Crystal & Symmetry & Case & Theory & Remark & Result \\
\hline
Sr$_{6}$Bi$_{2}$AsP (010) surface & P2$_{1}$/c & 2 Sr termination above Bi, from the bulk band edges & r2SCAN+rVV10 & - & surface ionisation energy 2.57 eV \\
Mn3FeTa2N6 & P21 & - & HSE06 & - & computed direct band gap 2.24 eV; bandgap calculated with spin–orbit coupling (SOC) 2.01 eV \\
Ga2TiO5 & P21 & - & r2SCAN & - & ratio of bulk modulus to shear modulus 2.59; longitudinal sound velocity 7.74 km/s; shear sound velocity 3.91 km/s; average elastic wave velocity v$_{m}$ 4.38 km/s; T$_{Debye}$ 586 K; theoretical minimum κ$_{L}$ 1.7 W/(m K) \\
Cr(Se$_{2}$O$_{5}$)(HSeO$_{3}$) & P2$_{1}$/c & - & r2SCAN+U shifted to the HSE06 gap & - & static refractive index n(0) 1.86; clamped-ion dielectric permittivity ε(∞) 3.47; refractive index at 589 nm 1.90; zero-frequency electronic birefringence Δn(0) 0.082; optical birefringence at 589 nm 0.092; Abbe number V$_{d}$ 34 \\
AgCu$_{3}$O$_{4}$ & P4$_{2}$/m & - & r2SCAN+U & - & mean free path at which the normalized cumulative κ$_{ph}$ reaches 0.5 at room temperature in r²SCAN+U BTE calculations 65.9 nm; r2SCAN+U BTE 4ph share of heat-carrying phonon scattering at room temperature 5.3 % \\
gallium electrode on a-ZrO$_{2}$ & - & - & r2SCAN with HSE06 band edges & a learned potential made the glass; doubtful & p-type barrier height 3.94 eV \\
Ti$_{x}$Ir$_{1-x}$O$_{2}$ (x = 0.875) & Pbca & disordered solid solution & r2SCAN & - & mean atomic volume 10.8 Å³ per atom \\
CsC2N2I3 & Pmmn & - & r2SCAN+rVV10 & - & modulus of rigidity (G) 4.7 GPa; modulus of elasticity in tension 12.2 GPa; Poisson's ratio (μ) 0.31; density 3.87 g/cm³; inverse volume compressibility 10.4 GPa; universal elastic anisotropy index 2.0 \\
V$_{2}$Si$_{2}$O$_{7}$ & P-1 & at 300 K & r2SCAN+U & - & 100 × F$_{cubic}$/F$_{harmonic}$ at classical thermal displacements 13; percentage contribution of four-phonon processes to the scattering of heat-carrying phonons 16; off-diagonal contribution to lattice thermal conductivity in percent 6 \\
Cu11MgHg6Sn5BTe24 & P1 & - & HSEsol & - & net magnetic moment μ 0.00 μB per atom \\
La3CSb & Cmcm & - & r2SCAN & - & modulus of rigidity (G) 32 GPa; modulus of elasticity in tension 81 GPa \\
RbPuCl$_{5}$ & C2/c & - & r2SCAN+rVV10 & - & site-projected magnetic moment of Pu 3.82 μB \\
SrCuGa & P6$_{3}$/mmc & - & PBEsol & - & mean atomic volume 22.9 Å³ per atom \\
Ca2Pd3AgSb4 & P-4m2 & - & r2SCAN & metallic, and in good metals electrons carry most of the heat & ratio of bulk modulus to shear modulus 4.96; longitudinal sound velocity 3.76 km/s; shear sound velocity 1.50 km/s; average elastic wave velocity v$_{m}$ 1.70 km/s; T$_{Debye}$ 178 K; theoretical minimum κ$_{L}$ 0.46 W/(m K) \\
LuFeNO & P4/mmm & - & M06-SX & - & net magnetic moment μ 1.00 μB per atom \\
Mg2Pt3Al & Cmmm & (010) surface, 6.2 Å film & r2SCAN & doubtful & near-Fermi-level density of states (DOS, window half-width ≈ 0.2 eV) 0.321 states/eV per atom \\